Calculated properties

crystal; symmetry; method; remark; result
TiSb2 (titanium diantimonide); I4/mcm; GGA-PBE; -; "cell volume V (12 atoms) 262.7 Å³; volume per atom 21.89 Å³"
cubic rhenium trioxide; -; GGA-PBE; -; unit cell volume (Z = 1) 53.80 Å³
titanium tungsten nitride (Ti2W3N5); C2; r2SCAN meta-GGA; -; "conventional cell volume 196.8 Å³; number of formula units Z 2"
lanthanum copper sulfide (LaCuS2); R-3m; GGA-PBEsol; -; "unit cell volume (hexagonal axes) 344.4 Å³; number of formula units Z 3"
intermetallic In2Al; Immm; r2SCAN meta-GGA; -; "unit cell volume 138.9 Å³; number of atoms in the cell 6"
NaAsNF; R3m; PBE+D3(BJ); -; "unit-cell volume (hexagonal axes) 154.6 Å³; number of atoms in the cell 12"
ScTe7S16; R-3m; HSE06+D3; -; "unit-cell volume (hexagonal axes, 72 atoms) 1646 Å³; volume per atom 22.86 Å³"
barium lead titanium oxide (BaPbTi2O6); Imm2; GGA-PBEsol; -; "cell volume V (Z = 2) 252.3 Å³; volume per atom 12.61 Å³"
Na2CdGeTe2Se2; C2; BLYP+D3(BJ); doubtful: it relaxed to a cell whose proportions differ from the given one's by over 8%; "cell volume 428.1 Å³; number of atoms in the cell 16; volume per atom 26.76 Å³"
BeGa2O4; R-3; HSE06 hybrid DFT; -; unit cell volume (hexagonal axes, Z = 18) 1404 Å³
CsK2OI; Cmcm; r2SCAN+rVV10; -; unit cell volume (20 atoms) 678.8 Å³
barium calcium silicide (BaCaSi4); C222_1; r2SCAN meta-GGA; -; "cell volume 563.1 Å³; number of formula units Z 4; volume per atom 23.46 Å³"
HfZrCSi; Pmc2_1; GGA-PBEsol; -; unit cell volume (Z = 2) 112.7 Å³
RbOsCl2F6; Pmmn; r2SCAN+rVV10; -; "volume of the conventional unit cell 390.8 Å³; number of atoms in the cell 20"
GaY2BP4; Pm; HSE06 hybrid DFT; -; "unit-cell volume (Z = 1) 154.6 Å³; volume per atom 19.32 Å³"
strontium aluminum bismuth oxide (Sr2AlBiO6); Fm-3m; revTPSS; -; "volume of the conventional unit cell 511.0 Å³; number of atoms in the cell 40"
radium thallium bismuth selenide (RaTl2Bi2Se2); R-3m; r2SCAN+rVV10; -; unit cell volume (hexagonal axes, Z = 3) 736.5 Å³
intermetallic CoCu3; R-3m; PET-OMat-S (machine-learned potential); -; unit cell volume (hexagonal axes, 12 atoms) 138.5 Å³
Cs3Rb5O4; Cm; DFT-LDA; -; "cell volume V 680.6 Å³; number of formula units Z 2"
hafnium platinum silicide (HfPtSi); Pnma; PET-OMAD-S (machine-learned potential); -; cell volume (Z = 4) 189.4 Å³
intermetallic RhSn4; P3_121; r2SCAN meta-GGA; -; "conventional cell volume 350.1 Å³; number of formula units Z 3; volume per atom 23.34 Å³"
calcium iron oxide (CaFe4O8); R-3m; GGA-PBE; -; "conventional cell volume (hexagonal axes, 39 atoms) 459.6 Å³; volume per atom 11.78 Å³"
tin cadmium selenide (Sn5CdSe6); C2/m; r2SCAN meta-GGA; -; volume of the conventional unit cell (Z = 2) 641.7 Å³
ferroelectric LiNbO3; R3c; HSE06 hybrid DFT; -; conventional cell volume (hexagonal axes, 30 atoms) 315.9 Å³